First-principles data

r2SCAN meta-GGA gives Ba$_{3}$Ga$_{2}$GeSi (Imm2, orthorhombic) a n(Ba 5p) per atom summed over filled states of 6.0, an E$_{F}$-referenced center of mass of the occupied Ba 5p partial DOS of -13.94 eV, a n(Ga 4s) per atom summed over filled states of 1.2, an E$_{F}$-referenced center of mass of the occupied Ga 4s partial DOS of -6.53 eV, a n(Ga 4p) per atom summed over filled states of 2.6 and an E$_{F}$-referenced center of mass of the occupied Ga 4p partial DOS of -2.67 eV.